r2SCAN + spin-orbit coupling predicts that 2H-MoSe$_2$ (P6$_3$/mmc) (remark: The undoped crystal's own electrons and holes change the coefficient by 10 μV/K or more up to 10¹⁸ per cm³ at 900 K, and the second set's often at heavier doping and lower temperature too. Those values hang on the gap, and on giving electrons and holes the same relaxation time. r2SCAN usually makes a gap too narrow. HSE06 gives these bands a gap of 1.46 eV) has an undoped thermopower at 600 K with ∇T along a of -121 uV/K and an undoped thermopower at 900 K with ∇T along a of -31 uV/K. HSE06 + spin-orbit coupling predicts that InP$_3$ (R$\bar{3}$m) has an intrinsic S at 300 K of 6 uV/K, an intrinsic S at 600 K of 14 uV/K and an intrinsic S at 900 K of 19 uV/K. r2SCAN + spin-orbit coupling gives Sr$_2$Bi$_2$O$_7$ (Imma) (remark: The undoped crystal's own electrons and holes change the coefficient by 10 μV/K or more up to 10¹⁸ per cm³ at 600 K and up to 10¹⁹ at 900 K, and the second set's often at heavier doping and lower temperature too. Those values, of which some even have their sign reversed, hang on the gap, and on giving electrons and holes the same relaxation time. r2SCAN usually makes a gap too narrow. HSE06 gives these bands a gap of 1.71 eV) an undoped thermopower at 600 K with ∇T along a of -685 uV/K, an undoped thermopower at 900 K with ∇T along a of -469 uV/K, an intrinsic S$_{bb}$(600 K) of -579 uV/K, an intrinsic S$_{bb}$(900 K) of -412 uV/K, an intrinsic Seebeck coefficient along the c axis at 600 K of -436 uV/K and an intrinsic Seebeck coefficient along the c axis at 900 K of -317 uV/K. r2SCAN + spin-orbit coupling gives Ag$_2$BiScSe$_4$ (P2/m) (remark: The undoped crystal's own electrons and holes change the coefficient by 10 μV/K or more up to 10¹⁸ per cm³ at 600 K and up to 10¹⁹ at 900 K, and the second set's often at heavier doping and lower temperature too. Those values hang on the gap, and on giving electrons and holes the same relaxation time. r2SCAN usually makes a gap too narrow. HSE06 gives these bands a gap of 0.70 eV) a S (undoped, third-best conducting axis, 300 K) of -303 uV/K, a S (undoped, third-best conducting axis, 600 K) of -158 uV/K and a S (undoped, third-best conducting axis, 900 K) of -40 uV/K. HSE06 + spin-orbit coupling predicts that SrInAs (Pnma) has an intrinsic Seebeck coefficient along the c axis at 300 K of -54 uV/K, an intrinsic Seebeck coefficient along the c axis at 600 K of -79 uV/K and an intrinsic Seebeck coefficient along the c axis at 900 K of -89 uV/K. HSE06 + spin-orbit coupling gives SrBiCuSe$_3$ (P2$_1$/m) a Seebeck coefficient S of the undoped material in its most conductive direction at 600 K of -257 uV/K, a Seebeck coefficient S of the undoped material in its most conductive direction at 900 K of -165 uV/K, a thermoelectric power of the undoped crystal along its second-best conducting axis at 600 K of -848 uV/K, a thermoelectric power of the undoped crystal along its second-best conducting axis at 900 K of -584 uV/K, a S (undoped, third-best conducting axis, 600 K) of -340 uV/K and a S (undoped, third-best conducting axis, 900 K) of -180 uV/K. HSE06 + spin-orbit coupling gives In5S5Br (Pmn21) an undoped thermopower at 900 K with ∇T along a of -365 uV/K, an intrinsic S$_{bb}$(900 K) of -618 uV/K and an intrinsic Seebeck coefficient along the c axis at 900 K of 235 uV/K. r2SCAN + spin-orbit coupling predicts that RuIn$_3$ (P4$_2$/mnm) (remark: The undoped crystal's own electrons and holes change the coefficient by 10 μV/K or more up to 10¹⁹ per cm³ at 600 K and up to 10²⁰ at 900 K, and the second set's often at heavier doping and lower temperature too. Those values hang on the gap, and on giving electrons and holes the same relaxation time. HSE06 gives these bands a gap of 0.56 eV) has an intrinsic S at 300 K of 339 uV/K, an intrinsic S at 600 K of 233 uV/K and an intrinsic S at 900 K of 167 uV/K. r2SCAN + spin-orbit coupling predicts that YIn$_3$S$_6$ (P2$_1$/m) has a Seebeck coefficient S of the undoped material in its most conductive direction at 900 K of -504 uV/K, a thermoelectric power of the undoped crystal along its second-best conducting axis at 900 K of -630 uV/K and a S (undoped, third-best conducting axis, 900 K) of -524 uV/K. HSE06 + spin-orbit coupling gives ordered Ga$_{0.2}$Al$_{0.8}$Sb (Imm2) an undoped thermopower at 900 K with ∇T along a of -287 uV/K and an intrinsic Seebeck coefficient along the c axis at 900 K of -109 uV/K. r2SCAN + spin-orbit coupling predicts that CuGaI4 (I-4) has an undoped thermopower at 900 K with ∇T along a of -357 uV/K and an intrinsic Seebeck coefficient along the c axis at 900 K of 373 uV/K. HSE06 + spin-orbit coupling gives ScNbCo2Bi2 (Pmn21) an undoped thermopower at 600 K with ∇T along a of 402 uV/K, an undoped thermopower at 900 K with ∇T along a of 215 uV/K, an intrinsic S$_{bb}$(600 K) of -629 uV/K, an intrinsic S$_{bb}$(900 K) of -394 uV/K, an intrinsic Seebeck coefficient along the c axis at 600 K of -117 uV/K and an intrinsic Seebeck coefficient along the c axis at 900 K of -145 uV/K. HSE06 + spin-orbit coupling predicts that LaAuO (P4/nmm) has an intrinsic S at 300 K of -266 uV/K, an intrinsic S at 600 K of -189 uV/K and an intrinsic S at 900 K of -146 uV/K. r2SCAN + spin-orbit coupling predicts that orthorhombic antiperovskite Ca$_3$SiO (Pnma) (remark: The undoped crystal's own electrons and holes change the coefficient by 10 μV/K or more up to 10¹⁸ per cm³ at 600 K and up to 10¹⁹ at 900 K, and the second set's often at heavier doping and lower temperature too. Those values hang on the gap, and on giving electrons and holes the same relaxation time. r2SCAN usually makes a gap too narrow. HSE06 gives these bands a gap of 0.62 eV) has an intrinsic Seebeck coefficient along the c axis at 600 K of 42 uV/K and an intrinsic Seebeck coefficient along the c axis at 900 K of 52 uV/K. r2SCAN + spin-orbit coupling predicts that Y2SnTe4 (C2/m) (remark: The undoped crystal's own electrons and holes change the coefficient by 10 μV/K or more up to 10¹⁸ per cm³ at 600 K and up to 10¹⁹ at 900 K, and the second set's often at heavier doping and lower temperature too. Those values, of which some even have their sign reversed, hang on the gap, and on giving electrons and holes the same relaxation time. r2SCAN usually makes a gap too narrow. HSE06 gives these bands a gap of 0.77 eV) has a S (undoped, third-best conducting axis, 300 K) of -404 uV/K, a S (undoped, third-best conducting axis, 600 K) of -99 uV/K and a S (undoped, third-best conducting axis, 900 K) of -93 uV/K. r2SCAN + spin-orbit coupling gives Zr$_2$TiNi$_2$Pd$_2$As$_4$ (Pm) (remark: The undoped crystal's own electrons and holes change the coefficient by 10 μV/K or more up to 10²⁰ per cm³ at 300 K, up to 10²¹ at 600 K and up to 10²¹ at 900 K, and the second set's often at heavier doping and lower temperature too. Those values, of which some even have their sign reversed, hang on the overlap, and on giving electrons and holes the same relaxation time. r2SCAN can close a real gap. HSE06 gives these bands no gap) a Seebeck coefficient S of the undoped material in its most conductive direction at 300 K of 7 uV/K, a Seebeck coefficient S of the undoped material in its most conductive direction at 600 K of 28 uV/K, a Seebeck coefficient S of the undoped material in its most conductive direction at 900 K of 35 uV/K, a thermoelectric power of the undoped crystal along its second-best conducting axis at 300 K of -15 uV/K, a thermoelectric power of the undoped crystal along its second-best conducting axis at 600 K of -35 uV/K and a thermoelectric power of the undoped crystal along its second-best conducting axis at 900 K of -40 uV/K. r2SCAN + spin-orbit coupling predicts that RhSnSbO$_6$ (P4$_2$nm) (remark: The undoped crystal's own electrons and holes change the coefficient by 10 μV/K or more up to 10¹⁸ per cm³ at 900 K, and the second set's often at heavier doping and lower temperature too. Those values hang on the gap, and on giving electrons and holes the same relaxation time. r2SCAN usually makes a gap too narrow. HSE06 gives these bands a gap of 2.65 eV; The holes are so heavy that they may hop rather than move in bands, which the calculation assumes) has an undoped thermopower at 900 K with ∇T along a of -722 uV/K and an intrinsic Seebeck coefficient along the c axis at 900 K of -720 uV/K.